formula  symmetry  functional  result
Ba3V4O13  C2/c  r²SCAN  rms vibrational amplitude of barium along a single axis at T = 298 K 0.114 Å; rms vibrational amplitude of vanadium along a single axis at T = 298 K 0.108 Å; rms vibrational amplitude of oxygen along a single axis at T = 298 K 0.149 Å
BaCa(SeO4)2  R-3  r²SCAN  rms vibrational amplitude of barium along a single axis at T = 298 K 0.110 Å; rms vibrational amplitude of calcium along a single axis at T = 298 K 0.105 Å; rms vibrational amplitude of selenium along a single axis at T = 298 K 0.094 Å; rms vibrational amplitude of oxygen along a single axis at T = 298 K 0.126 Å